crystal & space group & theory & total magnetic moment [μB per formula unit] \\
\hline
Be2Rh2La & I4/mmm & r²SCAN & 0.00 \\